{"compound": "Hf4In2C3Sb2", "space_group": "P-3m1, No. 164", "method": "r2SCAN+rVV10", "cell volume V [Å³]": 204.4, "number of formula units Z": 1, "volume per atom [Å³]": 18.58}
{"compound": "Sn2STe", "space_group": "P4/mmm, No. 123", "method": "DFT (PBEsol)", "cell volume [Å³]": 115.5, "number of formula units Z": 1}
{"compound": "MgSn2O3", "space_group": "Pnma, No. 62", "method": "HSE06 hybrid DFT", "unit-cell volume (24 atoms) [Å³]": 379.9, "volume per atom [Å³]": 15.83}
{"compound": "NbSe2", "space_group": "P6_3mc, No. 186", "method": "rev-vdW-DF2", "conventional cell volume [Å³]": 131.6, "number of atoms in the cell": 6}
{"compound": "BiAsTe3", "space_group": "Cm, No. 8", "method": "r2SCAN+D3(BJ)", "volume of the unit cell [Å³]": 651.9, "number of formula units Z": 4}
{"compound": "ZrNb2WC4", "space_group": "C2/m", "method": "HISS", "cell volume V (Z = 2) [Å³]": 177.4, "volume per atom [Å³]": 11.09}
{"compound": "NaInSe2", "space_group": "R-3m, No. 166", "method": "r2SCAN+rVV10", "unit cell volume (hexagonal axes, 12 atoms) [Å³]": 283.9}
{"compound": "delafossite AgAlO2", "space_group": "R-3m", "method": "r2SCAN+D4", "unit cell volume (hexagonal axes) [Å³]": 130.7, "number of atoms in the cell": 12, "volume per atom [Å³]": 10.89}
{"compound": "V3C", "space_group": "Cmcm, No. 63", "method": "r2SCAN meta-GGA", "cell volume (Z = 4) [Å³]": 171.5, "volume per atom [Å³]": 10.72}
{"compound": "ordered MgSe0.75S0.25", "space_group": "R3m, No. 160", "method": "PET-MAD-S 1.6 (machine-learned potential)", "unit cell volume (hexagonal axes, 24 atoms) [Å³]": 767.1, "volume per atom [Å³]": 31.96}
{"compound": "MgCd2Se3", "space_group": "Cc, No. 9", "method": "r2SCAN+rVV10", "volume of the conventional unit cell (24 atoms) [Å³]": 661.2}
{"compound": "L12 LaPb3", "space_group": "Pm-3m", "method": "r2SCAN meta-GGA", "cell volume V (4 atoms) [Å³]": 120.7, "volume per atom [Å³]": 30.17}
{"compound": "zinc-blende CdTe", "method": "Stillinger-Weber (force field)", "cell volume (Z = 4) [Å³]": 275.4}
{"compound": "MgAl2Se4", "space_group": "P-3m1, No. 164", "method": "r2SCAN+rVV10", "unit cell volume [Å³]": 167.7, "number of atoms in the cell": 7, "volume per atom [Å³]": 23.96}
{"compound": "epsilon-InSe", "method": "r2SCAN+D3(BJ)", "cell volume [Å³]": 236.7, "number of atoms in the cell": 8}
{"compound": "GaInPAs", "space_group": "I-4m2", "method": "r2SCAN meta-GGA", "cell volume (32 atoms) [Å³]": 775.7}